1. FrRbVS3 (space group C2/m): HSE06 calculated direct gap Eg^dir 2.15 eV, calculated band gap in the presence of spin-orbit coupling 2.04 eV, calculated Eg^dir (with SOC) 2.15 eV
2. Ba4Ga4SnSe12 (space group P-421c, #114): r2SCANh calculated direct gap Eg^dir 2.53 eV [observed: band gap = 2.16 eV (tetragonal)]
3. Na2InAsTe4 (space group P2/m): HSE06 calculated direct gap Eg^dir 0.85 eV, calculated band gap in the presence of spin-orbit coupling 0.37 eV, calculated Eg^dir (with SOC) 0.72 eV
4. KMgInBr6 (space group P-31c, #163): HSE06 calculated direct gap Eg^dir 4.11 eV, calculated band gap in the presence of spin-orbit coupling 3.94 eV, calculated Eg^dir (with SOC) 3.94 eV